First-principles data

Formula & Space group & Theory & Result \\
\hline
Fe$_9$F$_{31}$ & R3 & r2SCAN+U & unit cell volume (hexagonal axes, 120 atoms) 1596 Å³ \\
TaAl$_3$ & Cmmm & r2SCAN & unit cell volume (8 atoms) 129.2 Å³ \\
NbNiGe & P4/nmm & PBEsol & cell volume V 84.21 Å³; number of atoms in the cell 6 \\
argyrodite Li$_6$O(PO$_4$)Cl & - & r2SCAN+rVV10 & conventional cell volume 546.5 Å³; number of atoms in the cell 52 \\
TiRu$_4$Ge$_3$ & I4/mmm & HISS & cell volume V 212.8 Å³; number of formula units Z 2 \\
MgHgZnCdTe4 & Cm & LDA & volume of the conventional unit cell 495.0 Å³; number of atoms in the cell 16 \\
InAlP$_2$ & Pmn2$_1$ & PBEsol & volume of the unit cell 181.9 Å³; number of formula units Z 2; volume per atom 22.74 Å³ \\
TiAsTe & Immm & r2SCAN+rVV10 & volume of the conventional unit cell (Z = 4) 240.6 Å³ \\
Mg3CdGe8 & R-3m & r2SCAN & unit cell volume (hexagonal axes) 765.3 Å³; number of formula units Z 3 \\
ScTaAg$_2$Ga$_2$ & Pmc2$_1$ & PBEsol & cell volume 202.9 Å³; number of formula units Z 2 \\
Rb2LaBiTeS3 & Pm & LDA & conventional cell volume 243.8 Å³; number of formula units Z 1; volume per atom 30.47 Å³ \\
GaAl2As3 & C2221 & PBEsol+D3(BJ) & unit cell volume (Z = 4) 533.5 Å³; volume per atom 22.23 Å³ \\